hexagonal Zr₂HfB₆ [P6/mmm]; MS2; unit-cell volume (Z = 1): 90.15 Å³; volume per atom: 10.02 Å³
Na2MnP [Cmcm]; r2SCAN; unit cell volume: 343.0 Å³; number of formula units Z: 4; volume per atom: 21.44 Å³
rhombohedral cobalt metagermanate [R32]; HSE06; conventional cell volume (hexagonal axes, 30 atoms): 292.4 Å³
Pr5Mg41 [I4/m]; r2SCAN; unit cell volume: 2243 Å³; number of atoms in the cell: 92
monoclinic Zn₂SnRb₂Te₄ [C2/m]; r²SCAN+SOC; volume of the conventional unit cell (Z = 2): 622.0 Å³; volume per atom: 34.55 Å³
monoclinic Ir₅Y₆Eu₂C₁₂ [C2/m]; PBE+U; unit cell volume (50 atoms): 777.5 Å³; volume per atom: 15.55 Å³
cubic W₅Cr₃ [Im-3m]; r2SCAN; unit cell volume: 229.0 Å³; number of formula units Z: 2
cubic MgTa₃ [Pm-3n]; r2SCAN; unit cell volume (Z = 2): 145.6 Å³; volume per atom: 18.20 Å³
LaY2Ni2CuSi5Se [Pmmn]; r2SCAN; volume of the conventional unit cell (24 atoms): 421.4 Å³; volume per atom: 17.56 Å³
BaCaNb2O6 [P4/mmm]; PET-OMat-S (machine-learned potential); cell volume V: 137.8 Å³; number of formula units Z: 1
Zn3S2Se [R3m]; PBEsol; unit cell volume (hexagonal axes, 18 atoms): 364.2 Å³
rhombohedral Lu₄Ba₃O₉ [R3]; r2SCAN; cell volume (hexagonal axes): 775.2 Å³; number of formula units Z: 3
tetragonal PbW₃ [P4/nmm]; r2SCAN; unit cell volume (Z = 20): 1550 Å³
trigonal Al₆Hf₂Na₂C₇ [P-3m1]; r2SCAN; unit-cell volume (17 atoms): 228.6 Å³
orthorhombic gallium molybdate [Pbcn]; r2SCAN; volume of the unit cell (Z = 4): 1085 Å³
PtPdNi6 [Pmm2]; EAM (force field); cell volume (Z = 1): 93.74 Å³
rhombohedral PbBaTe₂ [R-3m]; PET-OMAD-S (machine-learned potential); conventional cell volume (hexagonal axes, Z = 3): 453.2 Å³
monoclinic MnNaCl₄ [P2/c]; r²SCAN+rVV10; unit cell volume (Z = 2): 275.4 Å³
monoclinic Al₆TaNb [C2/m]; PET-OMat-S (machine-learned potential); conventional cell volume: 256.2 Å³; number of formula units Z: 2
Ag2CoSn [P4/nmm]; PET-OMat-S (machine-learned potential); unit cell volume (8 atoms): 135.7 Å³; volume per atom: 16.96 Å³
monoclinic SnCdCu₂Se₃S [Cm]; HSE06; unit cell volume (16 atoms): 383.5 Å³; volume per atom: 23.97 Å³
orthorhombic ordered Mg₀.₅Zn₀.₅S [Pmc2₁]; LDA; unit cell volume: 164.2 Å³; number of atoms in the cell: 8
hexagonal Ga₆Ni₄Ca [P-6m2]; r2SCAN; unit cell volume (11 atoms): 161.3 Å³
hexagonal MoHfP [P-62m]; PET-MAD-S 1.6 (machine-learned potential); unit-cell volume (Z = 3): 141.3 Å³; volume per atom: 15.70 Å³